Computed values

rhombohedral zirconium tin sulfide (ZrSn3S8) in R-3m; LDA; conventional cell volume (hexagonal axes) 799.6 Å³; number of formula units Z 3
monoclinic potassium tungsten oxide (K2WO4) in C2/m; r2SCAN; conventional cell volume (28 atoms) 511.3 Å³
CuAu-type GaInP2; PBEsol; volume of the unit cell (4 atoms) 90.50 Å³
orthorhombic hafnium titanium vanadium nitride (HfTiVN4) in Cmc2_1; GFN1-xTB (tight binding) (remark: doubtful: it relaxed to a cell whose proportions differ from the given one's by over 8%); volume of the unit cell (Z = 4) 244.0 Å³
tetragonal copper aluminum tin sulfide (CuAlSnS4) in I-4; r2SCAN; unit cell volume (14 atoms) 304.5 Å³
monoclinic AlZn intermetallic in Cm; WC; unit cell volume (12 atoms) 184.5 Å³; volume per atom 15.37 Å³
orthorhombic zinc chromium nitride (ZnCr4N3) in Cmcm; r2SCAN; volume of the conventional unit cell (32 atoms) 331.2 Å³
triclinic lithium thallium manganese chloride (Li2TlMnCl6) in P-1; r2SCAN+U+rVV10; unit-cell volume (Z = 1) 248.4 Å³
Zr3P6O17F8 in P21/m; r2SCAN+rVV10; cell volume V (68 atoms) 918.0 Å³; volume per atom 13.50 Å³
antifluorite PtK2Cl6; r2SCAN+rVV10; unit-cell volume (36 atoms) 901.8 Å³
orthorhombic CsOH in Cmc2_1; AM05; cell volume V 222.1 Å³; number of formula units Z 4
MgMnNiGa in F-43m; PBE; conventional cell volume (16 atoms) 226.7 Å³
ZrMoZn4 in F-43m; r2SCAN; cell volume V (Z = 4) 358.4 Å³; volume per atom 14.93 Å³
cubic TiNb intermetallic in Pm-3m; PBEsol; volume of the unit cell 33.47 Å³; number of atoms in the cell 2
orthorhombic aluminum oxide (AlO) in Immm; LDA; volume of the conventional unit cell (Z = 4) 98.01 Å³
tetragonal scandium manganese ruthenium silicide (ScMnRuSi2) in I-4m2; PET-OMat-S (machine-learned potential); cell volume V 154.3 Å³; number of formula units Z 2; volume per atom 15.43 Å³
AgCs2SbCl6 double perovskite; MACE-MPA-0 (machine-learned potential); volume of the unit cell (40 atoms) 1295 Å³
wurtzite-derived Mg2PN3; GAM; volume of the conventional unit cell (Z = 4) 263.7 Å³
hexagonal MnFe3 intermetallic in P-6m2; PBEsol; volume of the unit cell 39.65 Å³; number of atoms in the cell 4
monoclinic U11C4S4 in C2/m; r2SCAN; unit cell volume 696.9 Å³; number of formula units Z 2; volume per atom 18.34 Å³
braunite Mn7SiO12; vdW-DF2; unit cell volume 1779 Å³; number of formula units Z 8
tetragonal indium gallium antimonide (In4GaSb5) in I-4; PBEsol; cell volume V 666.2 Å³; number of atoms in the cell 20; volume per atom 33.31 Å³
orthorhombic Cr2CaCGe in Cmcm; PBE; cell volume V 296.4 Å³; number of formula units Z 4
NaInSnF6 in P312; r2SCAN; unit cell volume 162.4 Å³; number of atoms in the cell 9; volume per atom 18.04 Å³